DFT results

CsCl-type LaMg | r2SCAN meta-GGA | electron-phonon coupling strength 0.62 | proportion of the total e-ph coupling strength λ carried by the three lowest-lying branches 74 % | SC transition temperature (Tc) 1.7 K | T_c^aniso 1.8 K | McMillan superconducting critical temperature 1.9 K | critical temperature T_c estimated with the Allen–Dynes equation 2.0 K
W2CoNi4 (space group C2/m, no. 12) | r2SCAN meta-GGA | magnetic moment per atom 0.0 μ_B/atom
A15 Nb3Ge (space group Pm-3n) | r2SCAN meta-GGA | formation energy from the elements -0.3 eV/atom
Al3S3I (space group Pnma, no. 62) | r2SCAN+rVV10 | Al–S nearest-neighbor distance 2.27 Å | Al–I nearest-neighbor distance 2.47 Å
barium hexaselenohypodiphosphate (Ba2P2Se6) (space group P21/c, no. 14), Se-site As (AsSe), site multiplicity 4, Wyckoff letter e, coordinates 0.33 0.52 0.26 | r2SCAN+rVV10 with HSE06 band edges | emission linewidth at 300 K for electron capture by the 0 charge state 0.36 eV
InAsS4 (space group I-4, no. 82), In-site Cr (CrIn) | HSE06 hybrid DFT | transition level ε(1+/0) measured from the VBM 0.50 eV | transition level ε(1+/0) measured down from the CBM 2.44 eV | transition level ε(0/1−) measured from the VBM 1.62 eV | transition level ε(0/1−) measured down from the CBM 1.32 eV
LuInN2 (space group I41/amd, no. 141) | DFT (PBEsol) | Voigt–Reuss–Hill shear modulus 108.9 GPa | Young's modulus (Voigt–Reuss–Hill average) 271.7 GPa | elastic constant C11 302.0 GPa | elastic constant C12 95.97 GPa | elastic constant C13 126.2 GPa
PbNi2SnO6 (space group R3), double counting: following, bands: r2scan, kelvin: 600 | r2SCAN+DMFT at 600 K | magnetic-ion character at the poorer band edge in DMFT, set to 0 if gapless or if a wide band determines the gap 0.00 %
ScTi5In2 (space group Amm2, no. 38) | r2SCAN meta-GGA | Sc-3d N(E_F) per eV per Sc atom 0.66 | Ti-3d N(E_F) per eV per Ti atom 0.70 | In-5s N(E_F) per eV per In atom 0.006 | In-5p N(E_F) per eV per In atom 0.15
BaBi2O4 (space group R-3m, no. 166), conduction-band electrons | r2SCAN + spin-orbit coupling | highest power factor normalised by the relaxation time at 300 K 18 ×10¹⁰ W/(m K² s) | highest power factor normalised by the relaxation time at 600 K 30 ×10¹⁰ W/(m K² s) | highest power factor normalised by the relaxation time at 900 K 35 ×10¹⁰ W/(m K² s)
Nb5AlSb2 (space group I4/mcm), neutral Sb vacancy, Sb-rich | r2SCAN meta-GGA (remark: ends as Nb on Sb's site beside a vacancy of Nb) | defect formation enthalpy ΔH_f 3.2 eV
bixbyite indium(III) oxide (space group Ia-3, no. 206), vacancy–Zn defect pair (VIn–ZnIn) | PBE0 (remark: Zn_In–v_In(-4) may not be converged) | binding energy ((Zn_In-V_In)′′′′ formed from Zn_In′ + V_In′′′, positive means attraction) -0.94 eV
CdZn4O5 (space group C2/m), on the lattice of MgZn4O5 | r2SCAN+D3(BJ) | calculated direct gap E_g,dir 1.787 eV
Rb2Na3IO6 (space group C2/m) | HSE06 hybrid DFT | calculated direct band gap 4.12 eV | calculated band-gap energy (incl. SOC) 3.97 eV | calculated spin-orbit-corrected direct band-gap energy 4.12 eV
Li4Mg2ZnCdAs4 (space group I-42m, no. 121) | DFT-LDA | atomic volume 18 Å³/atom
Ca6GeO8 (space group Fm-3m, no. 225) | r2SCAN meta-GGA | E_hull 71 meV/atom | cohesive energy of the solid 5.56 eV/atom | crystal density 3.53 g/cm³